We ran hybrid DFT (HSE06) on B-for-Si substitution at the Al/Si interface, Al(001) on Si(001) (1.69·10¹⁴ at./cm²) (remark: a lone dopant may differ; an idealized interface; the same calculation in r2SCAN failed its lab check) and found that its n-type SBH is 0.97 eV and its barrier height for hole injection from the contact is 0.18 eV. We ran r²SCAN+rVV10 with HSE06 band edges on monolayer ZrNCl on TaN(100) (remark: this method failed a lab check: a barrier's change between two contacts, against spectra) and found that its electron injection barrier is -0.181 eV and its hole injection barrier is 3.06 eV.